{"formula": "GaCu3Mg2", "sg": "P4_132, #213", "xc": "r2SCAN meta-GGA", "bulk modulus [GPa]": 101}